Computed values

tetragonal Ti-Ta-Co compound TiTa3Co8 (#115) / PBE (remark: doubtful: the run may have ended in a false, metastable or unconverged electronic or spin state) / magnetic moment per formula unit: 0.00 μB
tetragonal Ti-In-Al compound Ti4In3Al (#123) / r²SCAN / magnetic moment per formula unit: 0.00 μB
LuCo4P4 (P42/nmc) / PBE / magnetic moment per formula unit: 0.00 μB
trigonal MoCrSi4C6 (#156) / LDA (remark: another spin order may be lower) / magnetic moment per formula unit: 1.82 μB
trigonal NaAs4O6Br (#162) / r²SCAN+rVV10 / magnetic moment per formula unit: 0.00 μB
cubic Na3VO4 (trisodium vanadate) (#217) / r²SCAN / magnetic moment per formula unit: 0.00 μB
α-PbCl2-type manganese difluoride / PBEsol (remark: not the ground state) / magnetic moment per formula unit: 5.00 μB
YCrTiO5 (Pbam) / r²SCAN+U / magnetic moment per formula unit: 0.00 μB
rhombohedral TiAg2TeO6 (#146) / r²SCAN / magnetic moment per formula unit: 0.00 μB
MnTe (F-43m) / HSE06+D3 / magnetic moment per formula unit: 0.00 μB
tetragonal Cd2SiTe4 (#121) / HSEsol / magnetic moment per formula unit: 0.00 μB
Ti4GaB6 (Cmmm) / r²SCAN / magnetic moment per formula unit: 0.00 μB